DFT results

SrMn₂Bi₂ intermetallic [I4/mmm] was studied in r2SCAN+rVV10, where its magnetic moment per formula unit equals 0.00 μB.

RbOH·4H2O [Cmm2] was studied in r2SCAN+rVV10, where its net moment m per formula unit equals 0.00 μB.

Within r²SCAN, VOs₇ intermetallic [P6̄m2] (remark: the magnetic order is undecided) is found to have a net moment of 0.00 μB/formula unit.

Within SCAN+rVV10, Mn2SeTe [Pmmn] (remark: not the ground state) is found to have a net magnetic moment of 9.95 μB/formula unit.

Within r2SCAN+U, MnCrAsO₆ [P4₂nm] is found to have a total spin moment of 0.00 μB per formula unit.

Within HSEsol, B4 ZnO is found to have a net magnetic moment of 0.00 μB per formula unit.

Within r²SCAN, TiVH4 [R-3m] is found to have a net moment per formula unit of 0.00 μB.

TiTa₂ intermetallic [P3̄m1] was studied in r²SCAN, where its total spin moment equals 0.00 μB per formula unit.

Within PBEsol, FeCo₂Pt intermetallic [Pmm2] (remark: another spin order may be lower) is found to have a magnetic moment per formula unit of 6.25 μB.

ThMoB₄ (thorium molybdenum boride) [Cmmm] was studied in r²SCAN (remark: the magnetic order is undecided), where its total magnetic moment equals 0.33 μB per formula unit.

Within r²SCAN, hexagonal Gd(OH)₃ is found to have a total spin moment per formula unit of 0.00 μB.

Within r2SCAN+SOC, MnFeB8 [P2/m] (remark: another spin order may be lower) is found to have a net moment per formula unit of 0.51 μB.

Within PBEsol, Ni₃Ag intermetallic [Pmm2] (remark: another spin order may be lower) is found to have a total spin moment per formula unit of 1.54 μB.

Within AM05, CuCo₅ intermetallic [P6̄2m] (remark: another spin order may be lower) is found to have a net moment of 7.99 μB/formula unit.

Within r²SCAN, Ti₂V₄C₅ (titanium vanadium carbide) [C2/m] is found to have a total spin moment of 0.00 μB/formula unit.

Co₃Si (cobalt silicide) [Fm3̄m] was studied in BLYP, where its net moment m per formula unit equals 3.70 μB.

Lu₆Be₅F₂₈ (lutetium beryllium fluoride) [I4̄m2] was studied in r²SCAN, where its total spin moment equals 0.00 μB per formula unit.

BaEuSn2O6 [P4/mmm] was studied in PBEsol (remark: another spin order may be lower), where its total magnetic moment per formula unit equals 6.80 μB.

Ti2O3 [C2] was studied in r2SCAN+U, where its total magnetic moment equals 0.00 μB/formula unit.

Within PBEsol+SOC, SrBiFeNbO₆ [R3] (remark: another spin order may be lower) is found to have a magnetic moment of 4.01 μB per formula unit.

Within r2SCAN+D4, TiO(C2O4) [Imm2] is found to have a total magnetic moment of 0.00 μB per formula unit.

Ni3AuN [Pm-3m] was studied in OFR2 (remark: the magnetic order is undecided), where its magnetic moment equals 0.63 μB per formula unit.

Within r²SCAN, MnSn8Ge15O48 [P1] (remark: the magnetic order is undecided) is found to have a magnetic moment of 3.00 μB per formula unit.

Ca₂NbVO₆ (calcium niobium vanadium oxide) [P2₁/c] was studied in r2SCAN+U, where its total magnetic moment equals 0.00 μB per formula unit.